Simulation summary

Within r2SCAN+rVV10, Br7 Cs3 In2 in #139 is found to have a first-neighbor distance r(In–Br) of 2.81 Å and a first-neighbor distance r(Cs–Br) of 3.56 Å.
Cr1 Rh2 Se4 in #12 was studied in r2SCAN, where its first-neighbor distance r(Rh–Se) equals 2.45 Å and its first-neighbor distance r(Cr–Se) equals 2.59 Å.
Within r2SCAN+U, Ac1 Np2 O7 Rb2 in #4 is found to have a first-neighbor distance r(Np–O) of 1.95 Å, a first-neighbor distance r(Ac–O) of 2.58 Å and a first-neighbor distance r(Rb–O) of 2.78 Å.
Within r2SCAN+rVV10, C16H8N6 in P21/c is found to have a first-neighbor distance r(C–H) of 1.08 Å, a first-neighbor distance r(C–N) of 1.16 Å, a closest N–N contact distance of 1.31 Å and a closest C–C contact distance of 1.38 Å.
Within r2SCAN, C14 Laves phase Na2Ba in #194 is found to have a closest Na–Na contact distance of 3.66 Å and a first-neighbor distance r(Na–Ba) of 4.27 Å.
Within r2SCAN+rVV10, Cs1 Cu1 Pa1 Te4 in #11 is found to have a first-neighbor distance r(Cu–Te) of 2.52 Å, a first-neighbor distance r(Pa–Te) of 2.96 Å and a first-neighbor distance r(Cs–Te) of 3.67 Å.
Within r2SCAN+U, O24 P6 Ta3 Ti1 in #1 is found to have a first-neighbor distance r(P–O) of 1.48 Å, a first-neighbor distance r(Ta–O) of 1.94 Å and a first-neighbor distance r(Ti–O) of 1.99 Å.
Ba1 Na2 S4 Sn1 in #121 was studied in r2SCAN+rVV10, where its first-neighbor distance r(Sn–S) equals 2.40 Å, its first-neighbor distance r(Na–S) equals 2.70 Å and its first-neighbor distance r(Ba–S) equals 3.32 Å.
Mn2FeIr9 in P4/mmm was studied in r2SCAN, where its first-neighbor distance r(Fe–Ir) equals 2.69 Å, its closest Ir–Ir contact distance equals 2.69 Å and its first-neighbor distance r(Mn–Ir) equals 2.70 Å.
Y3 Zn11 in #71 was studied in r2SCAN, where its closest Zn–Zn contact distance equals 2.47 Å and its first-neighbor distance r(Y–Zn) equals 3.02 Å.
Nb1 S4 Tc1 in #6 was studied in r2SCAN+rVV10, where its first-neighbor distance r(Tc–S) equals 2.39 Å and its first-neighbor distance r(Nb–S) equals 2.43 Å.
Au1 F1 H2 Rb4 in #10 was studied in r2SCAN+rVV10, where its first-neighbor distance r(Rb–F) equals 2.87 Å, its first-neighbor distance r(Rb–H) equals 2.87 Å and its first-neighbor distance r(Rb–Au) equals 3.24 Å.
Ce1 Cl6 Cs2 K1 in #225 was studied in r2SCAN+U, where its first-neighbor distance r(Ce–Cl) equals 2.74 Å, its first-neighbor distance r(K–Cl) equals 2.97 Å and its first-neighbor distance r(Cs–Cl) equals 4.04 Å.
Ba1 Cr1 Se2 in #129 was studied in r2SCAN+rVV10, where its first-neighbor distance r(Cr–Se) equals 2.51 Å and its first-neighbor distance r(Ba–Se) equals 3.20 Å.
La6 P17 Pd6 in #217 was studied in r2SCAN, where its closest P–P contact distance equals 2.21 Å, its first-neighbor distance r(Pd–P) equals 2.35 Å and its first-neighbor distance r(La–P) equals 2.99 Å.
Within r2SCAN+rVV10, P1 Sb3 Te4 Y8 in #166 is found to have a first-neighbor distance r(Y–P) of 2.85 Å, a first-neighbor distance r(Y–Sb) of 3.00 Å and a first-neighbor distance r(Y–Te) of 3.10 Å.
C6H12PON3 in #160 was studied in r2SCAN+rVV10, where its first-neighbor distance r(C–H) equals 1.09 Å, its first-neighbor distance r(C–N) equals 1.47 Å and its first-neighbor distance r(P–O) equals 1.50 Å.
PbAlF5 in I4/m was studied in r2SCAN, where its first-neighbor distance r(Al–F) equals 1.78 Å and its first-neighbor distance r(Pb–F) equals 2.37 Å.
Within r2SCAN, NaCoIO6 in P312 is found to have a first-neighbor distance r(Co–O) of 1.87 Å, a first-neighbor distance r(I–O) of 1.89 Å and a first-neighbor distance r(Na–O) of 2.41 Å.
Ga1 In8 Mg2 in #123 was studied in r2SCAN, where its first-neighbor distance r(In–Ga) equals 2.95 Å, its first-neighbor distance r(Mg–In) equals 3.21 Å and its closest In–In contact distance equals 3.23 Å.
Co4 Hf1 Sc1 in #216 was studied in r2SCAN, where its closest Co–Co contact distance equals 2.43 Å, its first-neighbor distance r(Hf–Co) equals 2.85 Å and its first-neighbor distance r(Sc–Co) equals 2.85 Å.
Within r2SCAN+rVV10, Mn1 Si1 Sr1 in #129 is found to have a first-neighbor distance r(Mn–Si) of 2.60 Å and a first-neighbor distance r(Sr–Si) of 3.22 Å.
Within r2SCAN, V3 W13 in #38 is found to have a first-neighbor distance r(V–W) of 2.69 Å.
Within r2SCAN, Fe2 O1 Rh1 in #156 is found to have a first-neighbor distance r(Fe–O) of 1.86 Å and a first-neighbor distance r(Fe–Rh) of 2.59 Å.